## TiO(SO4) (space group Pnma)
HSE06 results
total spin moment: 0.00 μB/formula unit

## Ba2Hg6ScCr3Os4O24 (space group R-3)
r2SCAN+rVV10 results
total spin moment: 3.00 μB/formula unit

## Fe4Ni (space group R-3m)
r2SCAN results
total spin moment: 12.11 μB/formula unit

## PbUTe2O8 (space group P21/c)
r2SCAN+rVV10 results
total spin moment: 0.00 μB/formula unit

## Cs2MnF5 (space group P4/mmm)
PBEsol+U results
total spin moment: 0.00 μB/formula unit

## TaNb2Ge (space group P42/mmc)
r2SCAN results
total spin moment: 0.00 μB/formula unit

## Zr2FeZn (space group P4/mmm)
WC results
total spin moment: 0.45 μB/formula unit

## calcite-type CoCO3
HSE06+D3 results
remark: D3 may have made this false; in its own antiferromagnetic order
total spin moment: 0.00 μB/formula unit

## Co4Ag (space group R-3m)
r2SCAN results
remark: another spin order may be lower
total spin moment: 7.41 μB/formula unit

## C6H12CuN2O8 (space group P-1)
r2SCAN results
total spin moment: 1.00 μB/formula unit

## Ni2CuBe (space group Fm-3m)
r2SCAN results
total spin moment: 0.00 μB/formula unit

## FeTi2Ga2 (space group P4/mbm)
r2SCAN results
remark: doubtful; another spin order may be lower
total spin moment: 1.19 μB/formula unit

## La2Ni2In (space group P4/mbm)
r2SCAN results
total spin moment: 0.00 μB/formula unit

## Mg2MnAs2O9 (space group I4cm)
PBE+U results
remark: another spin order may be lower
total spin moment: 3.00 μB/formula unit

## Mg4Se3S (space group R3m)
HSE06 results
total spin moment: 0.00 μB/formula unit

## RhOSe (space group R-3m)
r2SCAN+rVV10 results
remark: the magnetic order is undecided
total spin moment: 0.17 μB/formula unit

## Pd4Se (space group P-421c)
PBE results
total spin moment: 0.00 μB/formula unit

## Mg3GdP2As (space group P63/mmc)
PBE+U results
remark: another spin order may be lower
total spin moment: 7.0 μB/formula unit

## TaS2 (space group C2/m)
r2SCAN+rVV10 results
total spin moment: 0.00 μB/formula unit

## Zr2Fe3Al (space group P63/mmc)
PBEsol results
remark: the magnetic order is undecided
total spin moment: 0.00 μB/formula unit

## MnO (space group R3m)
PBEsol results
total spin moment: 0.00 μB/formula unit

## Sr(HF)2(HF2)F (space group Pcca)
r2SCAN results
total spin moment: 0.00 μB/formula unit

## KLiZn2As2 (space group P-6m2)
r2SCAN results
total spin moment: 0.00 μB/formula unit

## PuIn (space group P4/mmm)
PBEsol results
remark: other calculations of this phase find no net moment
total spin moment: 5.67 μB/formula unit